Computed values

Al4SnO7 (space group Pmn21), vacancy on the O sublattice (VO), Wyckoff site 4b, x = 0.15, y = 0.2, z = 0.66, growth conditions minimizing the defect formation energy
functional: r2SCAN with HSE06 band edges
remark: further charges may be stable
formation energy with Fermi level in mid gap: 2.42 eV